First-principles data

Q: What does PET-OMat-S (machine-learned potential) give for Hf2SnSb3 (P-4m2)?
A: The cell volume V (Z = 1) is 145.3 Å³.

Task: estimate the SCAN result for Pb₄SSe₃ (P-6m2).
Answer: cell volume V 277.8 Å³, number of formula units Z 1 and volume per atom 34.73 Å³

Task: estimate the r2SCAN+rVV10 result for CsRbGeOSe₂ (P-1).
Answer: cell volume V (Z = 2) 380.2 Å³

Task: estimate the r2SCAN meta-GGA result for LaPdIn (P-62m).
Answer: cell volume V 217.6 Å³ and number of formula units Z 3